- Y4CuIn [C2/c]: r2SCAN magnetisation μ_0M 0.037 T, spin polarization at E_F 26 %
- CrNi14Al [P4/mmm]: r2SCAN magnetisation μ_0M 0.35 T, spin polarization at E_F -73 %
- Sn2NiY6 [P-62m]: r2SCAN magnetisation μ_0M 0.17 T, spin polarization at E_F 57 %
- Pt3Pd13 [Amm2]: r2SCAN magnetisation μ_0M 0.32 T, spin polarization at E_F -50 %
- PtCaSr2O6 [P21/c]: r2SCAN magnetisation μ_0M 0.17 T, spin polarization at E_F -100 %
- Co5Cr3 [Cmmm]: r2SCAN magnetisation μ_0M 0.58 T, spin polarization at E_F -81 %
- RhCo6Fe [Amm2]: r2SCAN magnetisation μ_0M 1.91 T, spin polarization at E_F -52 %
- CeLaSe2S [Cmcm]: r2SCAN+rVV10 magnetisation μ_0M 0.083 T, spin polarization at E_F 86 %
- Pu7SiCl12 [R-3]: r2SCAN+U magnetisation μ_0M 0.72 T, spin polarization at E_F 100 %
- Fe9Y2La [R-3m]: r2SCAN magnetisation μ_0M 1.17 T, spin polarization at E_F -66 %
- Nb4CoRu5 [C2/m]: r2SCAN magnetisation μ_0M 0.14 T, spin polarization at E_F 16 %
- RhNiBi2O6 [P21/c]: r2SCAN+U magnetisation μ_0M 0.097 T, spin polarization at E_F 75 %
- LiFe4(PO4)4 [C2]: r2SCAN+U magnetisation μ_0M 0.044 T
- UYLiS4 [Imma]: r2SCAN+rVV10 magnetisation μ_0M 0.13 T, spin polarization at E_F 100 %
- Ba6Pt2PI3 [C2/m]: r2SCAN+rVV10 magnetisation μ_0M 0.020 T, spin polarization at E_F 5 %
- NpPbLiBr6 [P-31c]: r2SCAN+rVV10 magnetisation μ_0M 0.16 T
- Pu2CeK3Se6 [C2/m]: r2SCAN+rVV10 magnetisation μ_0M 0.35 T
- Ga3Co7 [C2/m]: r2SCAN magnetisation μ_0M 1.09 T, spin polarization at E_F -32 %
- Ni3YSi2 [P6/mmm]: r2SCAN magnetisation μ_0M 0.11 T, spin polarization at E_F -3 %
- Magnéli phase Ti7O13: r2SCAN+U magnetisation μ_0M 0.055 T
- Al2NiCo [P4/mmm]: r2SCAN magnetisation μ_0M 0.25 T, spin polarization at E_F 33 %
- V2NpRb3Se6 [C2/m]: r2SCAN+rVV10 magnetisation μ_0M 0.29 T, spin polarization at E_F 100 %
- AuPtF6 [P-1]: r2SCAN magnetisation μ_0M 0.10 T
- AlCuNiZr [P63mc]: r2SCAN magnetisation μ_0M 0.034 T, spin polarization at E_F 13 %
- Ga3VTi4 [I4/mcm]: r2SCAN magnetisation μ_0M 0.22 T, spin polarization at E_F 4 %
- Zn2Rh2La3Si4 [Immm]: r2SCAN magnetisation μ_0M 0.023 T, spin polarization at E_F 5 %
- SnAlLa4O [Cmcm]: r2SCAN magnetisation μ_0M 0.033 T, spin polarization at E_F 38 %
- Cs2CdZn3F12 [R-3m]: r2SCAN magnetisation μ_0M 0.081 T, spin polarization at E_F -93 %
- MoSe6ICl6 [P-1]: r2SCAN+U+rVV10 magnetisation μ_0M 0.030 T
- MnYLi2Se4 [P2/m]: r2SCAN magnetisation μ_0M 0.28 T, spin polarization at E_F 100 %
- Ni3Mo2P [P63/mmc]: r2SCAN magnetisation μ_0M 0.20 T, spin polarization at E_F -35 %
- CrScKBr6 [C2/c]: r2SCAN+U+rVV10 magnetisation μ_0M 0.16 T